Calculated properties

1. Mg4RhAg3 (space group P4/mmm): DFT-r2SCAN average atomic basin volume of magnesium from Bader analysis 6.0 Å3, average atomic basin volume of rhodium from Bader analysis 27.6 Å3, average atomic basin volume of silver from Bader analysis 28.5 Å3
2. CoSiO3 (space group Pbca): r2SCAN+U average atomic basin volume of cobalt from Bader analysis 9.5 Å3, average atomic basin volume of silicon from Bader analysis 2.8 Å3, average atomic basin volume of oxygen from Bader analysis 13.6 Å3